Within DFT (r2SCAN), orthorhombic CrVO4 is found to have a magnetic moment of 0.00 μB/formula unit.